r²SCAN+rVV10 gives AsP3 (space group Pm) (at 600 K) a lattice thermal conductivity within one 100 nm grain (a) of 3.1 W/(m K), a lattice thermal conductivity within one 100 nm grain (b) of 7.2 W/(m K) and a lattice thermal conductivity within one 100 nm grain (c) of 2.0 W/(m K).

DFT-r2SCAN predicts that Ca4PtO6 (space group R-3c) (evaluated at temperature T = 300 K) has a lattice thermal conductivity within one 100 nm grain (a) of 2.7 W/(m K), a lattice thermal conductivity within one 100 nm grain (b) of 2.7 W/(m K) and a lattice thermal conductivity within one 100 nm grain (c) of 4.2 W/(m K).

DFT-r2SCAN predicts that RhSnTe (space group P2_1/c) (evaluated at temperature T = 600 K) has a lattice thermal conductivity within one 100 nm grain (a) of 3.4 W/(m K), a lattice thermal conductivity within one 100 nm grain (b) of 4.2 W/(m K) and a lattice thermal conductivity within one 100 nm grain (c) of 3.7 W/(m K).

DFT-r2SCAN predicts that TaN (space group I4_1md) (evaluated at temperature T = 300 K) has a lattice thermal conductivity within one 100 nm grain (a) of 88 W/(m K), a lattice thermal conductivity within one 100 nm grain (b) of 88 W/(m K) and a lattice thermal conductivity within one 100 nm grain (c) of 47 W/(m K).

DFT-r2SCAN predicts that distorted perovskite CaHfS3 (evaluated at temperature T = 300 K) has a lattice thermal conductivity within one 100 nm grain (a) of 1.8 W/(m K), a lattice thermal conductivity within one 100 nm grain (b) of 1.8 W/(m K) and a lattice thermal conductivity within one 100 nm grain (c) of 1.6 W/(m K).

r²SCAN+rVV10 predicts that FeNbS5 (space group P2_1/m) (evaluated at temperature T = 600 K) (remark: metallic, and in good metals electrons carry most of the heat; the lattice part leaves out scattering by electrons, so may be too high) has a lattice thermal conductivity within one 100 nm grain (a) of 0.78 W/(m K), a lattice thermal conductivity within one 100 nm grain (b) of 4.4 W/(m K) and a lattice thermal conductivity within one 100 nm grain (c) of 0.85 W/(m K).

DFT-r2SCAN gives Zn(IO3)2 (space group P2_1) (evaluated at temperature T = 300 K) a lattice thermal conductivity within one 100 nm grain (a) of 1.6 W/(m K), a lattice thermal conductivity within one 100 nm grain (b) of 0.94 W/(m K) and a lattice thermal conductivity within one 100 nm grain (c) of 1.4 W/(m K).

DFT-r2SCAN predicts that Lu6IrO12 (space group R-3) (at 600 K) has a lattice thermal conductivity within one 100 nm grain (a) of 1.7 W/(m K), a lattice thermal conductivity within one 100 nm grain (b) of 1.7 W/(m K) and a lattice thermal conductivity within one 100 nm grain (c) of 2.1 W/(m K).

DFT-r2SCAN predicts that Ca7CuPt2O12 (space group C2) (evaluated at temperature T = 600 K) has a lattice thermal conductivity within one 100 nm grain (a) of 1.8 W/(m K), a lattice thermal conductivity within one 100 nm grain (b) of 1.4 W/(m K) and a lattice thermal conductivity within one 100 nm grain (c) of 1.8 W/(m K).

r²SCAN+rVV10 gives NaBaP (space group P-62m) (evaluated at temperature T = 300 K) a lattice thermal conductivity within one 100 nm grain (a) of 1.4 W/(m K), a lattice thermal conductivity within one 100 nm grain (b) of 1.4 W/(m K) and a lattice thermal conductivity within one 100 nm grain (c) of 2.0 W/(m K).

r²SCAN+rVV10 gives K2NaAlP2 (space group Ibam) (evaluated at temperature T = 300 K) a lattice thermal conductivity within one 100 nm grain (a) of 2.2 W/(m K), a lattice thermal conductivity within one 100 nm grain (b) of 1.4 W/(m K) and a lattice thermal conductivity within one 100 nm grain (c) of 3.2 W/(m K).

r²SCAN+rVV10 predicts that MnTa2S6 (space group C2/m) (at 300 K) has a lattice thermal conductivity within one 100 nm grain (a) of 1.0 W/(m K), a lattice thermal conductivity within one 100 nm grain (b) of 16 W/(m K) and a lattice thermal conductivity within one 100 nm grain (c) of 4.3 W/(m K).

DFT-r2SCAN gives KNaO (space group P4/nmm) (evaluated at temperature T = 300 K) a lattice thermal conductivity within one 100 nm grain (a) of 2.3 W/(m K), a lattice thermal conductivity within one 100 nm grain (b) of 2.3 W/(m K) and a lattice thermal conductivity within one 100 nm grain (c) of 1.3 W/(m K).

DFT-r2SCAN gives NaLa2RuO6 (space group P21/c) (at 300 K) a lattice thermal conductivity within one 100 nm grain (a) of 2.1 W/(m K), a lattice thermal conductivity within one 100 nm grain (b) of 2.0 W/(m K) and a lattice thermal conductivity within one 100 nm grain (c) of 2.1 W/(m K).

DFT-r2SCAN gives CuMnHfSe4 (space group Imma) (evaluated at temperature T = 300 K) (remark: metallic, and in good metals electrons carry most of the heat; the lattice part leaves out scattering by electrons, so may be too high) a lattice thermal conductivity within one 100 nm grain (a) of 2.1 W/(m K), a lattice thermal conductivity within one 100 nm grain (b) of 1.5 W/(m K) and a lattice thermal conductivity within one 100 nm grain (c) of 1.2 W/(m K).

r²SCAN+U gives Fe3OF5 (space group C2/m) (at 300 K) a lattice thermal conductivity within one 100 nm grain (a) of 5.4 W/(m K), a lattice thermal conductivity within one 100 nm grain (b) of 4.5 W/(m K) and a lattice thermal conductivity within one 100 nm grain (c) of 5.1 W/(m K).

r²SCAN+rVV10 predicts that sanguite (KCuCl3) (space group P21/c) (at 300 K) has a lattice thermal conductivity within one 100 nm grain (a) of 0.54 W/(m K), a lattice thermal conductivity within one 100 nm grain (b) of 0.51 W/(m K) and a lattice thermal conductivity within one 100 nm grain (c) of 0.70 W/(m K).

DFT-r2SCAN predicts that LaBiAl2O6 (space group Imm2) (evaluated at temperature T = 300 K) has a lattice thermal conductivity within one 100 nm grain (a) of 3.8 W/(m K), a lattice thermal conductivity within one 100 nm grain (b) of 3.5 W/(m K) and a lattice thermal conductivity within one 100 nm grain (c) of 3.4 W/(m K).

DFT-r2SCAN predicts that Ba2MgGa2P4 (space group C2/m) (evaluated at temperature T = 300 K) has a lattice thermal conductivity within one 100 nm grain (a) of 0.97 W/(m K), a lattice thermal conductivity within one 100 nm grain (b) of 2.1 W/(m K) and a lattice thermal conductivity within one 100 nm grain (c) of 0.90 W/(m K).

r²SCAN+rVV10 gives Hg2As3Br (space group C2/c) (evaluated at temperature T = 600 K) a lattice thermal conductivity within one 100 nm grain (a) of 0.54 W/(m K), a lattice thermal conductivity within one 100 nm grain (b) of 0.44 W/(m K) and a lattice thermal conductivity within one 100 nm grain (c) of 0.40 W/(m K).

r²SCAN+U predicts that NiCo2SiO4 (space group Cm) (evaluated at temperature T = 600 K) has a lattice thermal conductivity within one 100 nm grain (a) of 2.5 W/(m K), a lattice thermal conductivity within one 100 nm grain (b) of 4.0 W/(m K) and a lattice thermal conductivity within one 100 nm grain (c) of 2.6 W/(m K).

DFT-r2SCAN predicts that Tm2ZnS4 (space group Pnma) (at 300 K) has a lattice thermal conductivity within one 100 nm grain (a) of 1.7 W/(m K), a lattice thermal conductivity within one 100 nm grain (b) of 2.5 W/(m K) and a lattice thermal conductivity within one 100 nm grain (c) of 2.2 W/(m K).

r²SCAN+rVV10 gives CoV2S6 (space group C2/m) (evaluated at temperature T = 300 K) (remark: metallic, and in good metals electrons carry most of the heat; the lattice part leaves out scattering by electrons, so may be too high) a lattice thermal conductivity within one 100 nm grain (a) of 1.6 W/(m K), a lattice thermal conductivity within one 100 nm grain (b) of 18 W/(m K) and a lattice thermal conductivity within one 100 nm grain (c) of 7.5 W/(m K).

DFT-r2SCAN gives γ-CaSO4 (space group P6_222) (evaluated at temperature T = 600 K) a lattice thermal conductivity within one 100 nm grain (a) of 1.2 W/(m K) and a lattice thermal conductivity within one 100 nm grain (b) of 1.2 W/(m K).

r²SCAN+U gives CoRhAsO6 (space group P-31c) (evaluated at temperature T = 300 K) a lattice thermal conductivity within one 100 nm grain (a) of 11 W/(m K), a lattice thermal conductivity within one 100 nm grain (b) of 11 W/(m K) and a lattice thermal conductivity within one 100 nm grain (c) of 4.9 W/(m K).

DFT-r2SCAN predicts that defect chalcopyrite ZnGa2Se4 (evaluated at temperature T = 600 K) has a lattice thermal conductivity within one 100 nm grain (a) of 2.3 W/(m K), a lattice thermal conductivity within one 100 nm grain (b) of 2.3 W/(m K) and a lattice thermal conductivity within one 100 nm grain (c) of 3.0 W/(m K).

DFT-r2SCAN gives Ca3La3(BO3)5 (space group P6_3mc) (evaluated at temperature T = 600 K) a lattice thermal conductivity within one 100 nm grain (a) of 1.2 W/(m K), a lattice thermal conductivity within one 100 nm grain (b) of 1.2 W/(m K) and a lattice thermal conductivity within one 100 nm grain (c) of 1.3 W/(m K).

r²SCAN+rVV10 predicts that TaSe3 (space group P2_1/m) (evaluated at temperature T = 300 K) (remark: metallic, and in good metals electrons carry most of the heat; the lattice part leaves out scattering by electrons, so may be too high) has a lattice thermal conductivity within one 100 nm grain (a) of 1.3 W/(m K), a lattice thermal conductivity within one 100 nm grain (b) of 7.8 W/(m K) and a lattice thermal conductivity within one 100 nm grain (c) of 1.3 W/(m K).

DFT-r2SCAN gives KZnBe3F9 (space group P-6c2) (at 300 K) a lattice thermal conductivity within one 100 nm grain (a) of 1.1 W/(m K), a lattice thermal conductivity within one 100 nm grain (b) of 1.1 W/(m K) and a lattice thermal conductivity within one 100 nm grain (c) of 1.5 W/(m K).

DFT-r2SCAN predicts that ordered Sr0.5Ca0.5FeAsF (space group P4mm) (evaluated at temperature T = 600 K) has a lattice thermal conductivity within one 100 nm grain (a) of 2.4 W/(m K), a lattice thermal conductivity within one 100 nm grain (b) of 2.4 W/(m K) and a lattice thermal conductivity within one 100 nm grain (c) of 1.2 W/(m K).

r²SCAN+rVV10 gives Cs2Pd3Se4 (space group Fmmm) (at 300 K) a lattice thermal conductivity within one 100 nm grain (a) of 2.2 W/(m K), a lattice thermal conductivity within one 100 nm grain (b) of 2.1 W/(m K) and a lattice thermal conductivity within one 100 nm grain (c) of 0.37 W/(m K).

DFT-r2SCAN gives CuU3O10 (space group P-1) (evaluated at temperature T = 600 K) a lattice thermal conductivity within one 100 nm grain (a) of 1.9 W/(m K), a lattice thermal conductivity within one 100 nm grain (b) of 1.7 W/(m K) and a lattice thermal conductivity within one 100 nm grain (c) of 2.1 W/(m K).